First-principles data

- TiB4 (Immm, No. 71): DFT-r2SCAN unit cell volume (10 atoms) 85.80 Å³
- tetragonal thallium monoselenide: rev-vdW-DF2 volume of the conventional unit cell 459.4 Å³, number of atoms in the cell 16
- Y2ZnAs2Se (R3m, No. 160): r2SCAN+rVV10 volume of the conventional unit cell (hexagonal axes) 430.9 Å³, number of atoms in the cell 18
- HfSn3O8 (Cmmm, No. 65): DFT-PBEsol volume of the unit cell 294.5 Å³, number of formula units Z 2, volume per atom 12.27 Å³